crystal	symmetry	case	method	remark	S at carrier concentration 1e+18 cm⁻³ and T = 300 K [μV K⁻¹]	S at carrier concentration 1e+19 cm⁻³ and T = 300 K [μV K⁻¹]	S at carrier concentration 1e+20 cm⁻³ and T = 300 K [μV K⁻¹]	S at carrier concentration 1e+21 cm⁻³ and T = 300 K [μV K⁻¹]
MgPt$_3$O$_6$	Cmmm, #65	holes	HSE06 + SOC	-	681	482	282	67
ordered GeTe$_{0.2}$Se$_{0.8}$	C2/m, #12	electrons	HSE06 + SOC	-	-388	-220	-104	-54
Hf$_2$ZrNiPd$_3$As$_4$	Pm, #6	holes	r²SCAN + SOC	The undoped crystal's own electrons and holes change the coefficient by 10 μV/K or more up to 10²⁰ per cm³ at 300 K, up to 10²¹ at 600 K and up to 10²¹ at 900 K, and the second set's often at heavier doping and lower temperature too. Those values, of which some even have their sign reversed, hang on the overlap, and on giving electrons and holes the same relaxation time. r2SCAN can close a real gap. HSE06 gives these bands no gap	-5	-5	1	27
K$_3$(B$_{12}$H$_{12}$)I	R$\bar{3}$m, #166	holes	r²SCAN + SOC	-	703	505	307	109